With r2SCAN+U shifted to the HSE06 gap, we obtain for HgFeNpO6 [P42nm] a refractive index at long wavelengths of 2.55, an electronic permittivity of 6.48, a refractive index at 589 nm of 2.90, a birefringence at long wavelengths of 0.019, a birefringence at 589 nm of 0.069 and an onset of direct absorption at 1 per μm of 2.07 eV.